DFT (r2SCAN) gives Ta4GaTe3SeS4 (R3m) a unit cell volume (hexagonal axes, Z = 3) of 931.9 Å³.
DFT (PBEsol) predicts that Ta₂Nb₃TiC₆ (No. 156) has a volume of the conventional unit cell of 129.8 Å³, a number of atoms in the cell of 12 and a volume per atom of 10.82 Å³.
DFT (r2SCAN) predicts that MgV2O6 (C2/m) has a volume of the conventional unit cell of 234.2 Å³, a number of formula units Z of 2 and a volume per atom of 13.01 Å³.
SevenNet-l3i5 (machine-learned potential) gives Fe₂Pd₉Bi (No. 123) a volume of the conventional unit cell of 189.0 Å³, a number of atoms in the cell of 12 and a volume per atom of 15.75 Å³.